First-principles data

LDA gives Rb₂LiYCl₆ (Fm3̄m) a TDDFT absorption depth at 30.4 nm of 63.9 nm, a TDDFT absorption depth at 58.4 nm of 9.3 nm, a R(30.4 nm) from TDDFT of 0.60 %, a R(58.4 nm) from TDDFT of 10.7 % and an α⁻¹(30.4 nm)/α⁻¹(58.4 nm) of 6.8.

LDA predicts that TcRu2RhB6 (P-6m2) has a TDDFT absorption depth at 30.4 nm of 20.7 nm, a TDDFT absorption depth at 58.4 nm of 5.3 nm, a R(30.4 nm) from TDDFT of 1.06 % and a R(58.4 nm) from TDDFT of 35.1 %.

r²SCAN predicts that Ir₃Pt₂Be₃ (P4/mmm) has a TDDFT absorption depth at 30.4 nm of 14.7 nm, a TDDFT absorption depth at 58.4 nm of 4.9 nm, a R(30.4 nm) from TDDFT of 1.91 % and a R(58.4 nm) from TDDFT of 27.7 %.

LDA gives NbRhB (Pnma) a TDDFT absorption depth at 30.4 nm of 7.7 nm, a TDDFT absorption depth at 58.4 nm of 6.3 nm, a R(30.4 nm) from TDDFT of 4.24 % and a R(58.4 nm) from TDDFT of 24.9 %.

LDA predicts that double perovskite Cs₂NaCeCl₆ has a TDDFT absorption depth at 30.4 nm of 106.0 nm, a TDDFT absorption depth at 58.4 nm of 13.7 nm, a R(30.4 nm) from TDDFT of 0.34 %, a R(58.4 nm) from TDDFT of 4.8 % and an α⁻¹(30.4 nm)/α⁻¹(58.4 nm) of 7.7.

LDA predicts that W₃OsAl₂Si₆ (P4/mmm) has a TDDFT absorption depth at 30.4 nm of 29.8 nm, a TDDFT absorption depth at 58.4 nm of 15.0 nm, a R(30.4 nm) from TDDFT of 0.23 % and a R(58.4 nm) from TDDFT of 37.1 %.

LDA gives barium hydride (BaH₂) (P4₂/mnm) a TDDFT absorption depth at 30.4 nm of 94.8 nm, a TDDFT absorption depth at 58.4 nm of 10.8 nm, a R(30.4 nm) from TDDFT of 0.25 %, a R(58.4 nm) from TDDFT of 4.6 % and an α⁻¹(30.4 nm)/α⁻¹(58.4 nm) of 8.8.

LDA predicts that SrSiP₂ (I4̄2d) has a TDDFT absorption depth at 30.4 nm of 57.4 nm, a TDDFT absorption depth at 58.4 nm of 19.5 nm, a R(30.4 nm) from TDDFT of 0.52 %, a R(58.4 nm) from TDDFT of 4.0 % and an α⁻¹(30.4 nm)/α⁻¹(58.4 nm) of 2.9.